Computed values

Q: What does DFT-HSE06 give for CsYW2O8 in P2/c?
A: The magnetic moment is 0.00 μB/formula unit.

Q: What does BEEF-vdW give for FeCo4Pt in P6/mmm?
A: The magnetic moment is 9.74 μB per formula unit.

Task: estimate the BEEF-vdW result for FeCo2Mg4 in I4/mmm (remark: another spin order may be lower).
Answer: magnetic moment 3.97 μB per formula unit

Q: What does WC give for L10 NiMn in P4/mmm (remark: other calculations of this phase find no net moment)?
A: The magnetic moment per formula unit is 4.37 μB.

Task: estimate the DFT-r2SCAN result for Pa3N4Te in R-3m.
Answer: total magnetic moment per formula unit 0.00 μB

Q: What does DFT-r2SCAN give for Li2HgSiO4 in Pmn2_1?
A: The net moment per formula unit is 0.00 μB.

Q: What does DFT-r2SCAN give for Ti3InH3 in Pm-3n?
A: The net magnetic moment is 1.67 μB per formula unit.

Q: What does DFT-r2SCAN give for Gd3O4I in I-4m2 (remark: the magnetic order is undecided)?
A: The M_tot per f.u. is 7.00 Bohr magnetons.

Q: What does rev-vdW-DF2 give for CaHf2O2N2 in R-3m?
A: The magnetic moment is 0.00 μB per formula unit.

Q: What does DFT-PBE give for AuCu3-type YSn3 in Pm-3m?
A: The magnetic moment is 0.00 μB/formula unit.

Q: What does r2SCAN+U give for rhombohedral LaFeO3?
A: The net magnetic moment is 0.00 μB/formula unit.

Q: What does r2SCAN+rVV10 give for KZnSb in P6_3/mmc?
A: The net magnetic moment is 0.00 μB per formula unit.

Task: estimate the DFT-r2SCAN result for Zr2Se2S in C2/m.
Answer: magnetic moment 0.00 μB per formula unit

Task: estimate the DFT-PBEsol result for LiBa3Nb2O5(BO3)2F in Amm2.
Answer: total magnetic moment per formula unit 0.00 μB

Task: estimate the optB88-vdW result for HfZrRuCo in F-43m (remark: another spin order may be lower).
Answer: net magnetic moment 0.93 μB/formula unit

Q: What does DFT-r2SCAN give for LaMgCo4 in F-43m?
A: The total spin moment per formula unit is 5.30 μB.

Q: What does HSE03 give for Pd3Mn7 in C2/m (remark: another spin order may be lower)?
A: The total spin moment per formula unit is 29.10 μB.

Q: What does DFT-r2SCAN give for hexagonal MnNiGe in P6_3/mmc?
A: The net magnetisation is 0.00 μB per formula unit.

Q: What does r2SCAN+rVV10 give for Sc3GeSe2 in Fddd?
A: The magnetic moment is 0.00 μB per formula unit.

Task: estimate the DFT-PBEsol result for PtCo3 in Pm-3m.
Answer: net magnetic moment 5.55 μB/formula unit

Q: What does PBEsol+SOC give for PuB2C in R-3m?
A: The magnetic moment is 3.92 μB per formula unit.

Task: estimate the HSEsol result for Sr2GaMnO5F in Pmmm (remark: not the ground state).
Answer: M_tot per f.u. 3.00 Bohr magnetons

Q: What does DFT-r2SCAN give for CuSnF6 in P-1 (remark: other calculations of this phase find no net moment)?
A: The magnetic moment is 1.00 μB/formula unit.

Q: What does DFT-r2SCAN give for La2MnGe3 in Fmmm?
A: The net magnetic moment is 0.00 μB per formula unit.

Q: What does HSE06+D3(BJ) give for HfZrVS6 in R3 (remark: another spin order may be lower)?
A: The magnetic moment is 1.10 μB per formula unit.

Task: estimate the DFT-HSE06 result for KTiF2Cl2 in P4/mmm (remark: another spin order may be lower).
Answer: total spin moment 1.00 μB/formula unit

Q: What does DFT-r2SCAN give for Ag5Al in P-62m?
A: The total spin moment per formula unit is 0.00 μB.

Task: estimate the DFT-r2SCAN result for Cu3As in P63/mmc.
Answer: net moment 0.00 μB/formula unit

Q: What does DFT-HSE06 give for TaV2Pd9 in P-3m1 (remark: another spin order may be lower)?
A: The magnetic moment is 4.04 μB per formula unit.

Task: estimate the DFT-r2SCAN result for Zr3VN4 in Pm-3m (remark: not the ground state).
Answer: total spin moment per formula unit 2.63 μB

Q: What does r2SCAN+U+rVV10 give for Co4I3Br3Cl2 in P2?
A: The net moment is 0.00 μB/formula unit.

Q: What does BEEF-vdW give for NaGaSi2O6 in Pbca?
A: The magnetic moment is 0.00 μB/formula unit.